Simulation summary

HfSiO4 (I41/amd) / r2SCAN / cohesive energy with SOC 7.12 eV atom⁻¹
monoclinic HfO4Zn2 (C2/m, #12) / r2SCAN / cohesive energy with SOC 5.40 eV atom⁻¹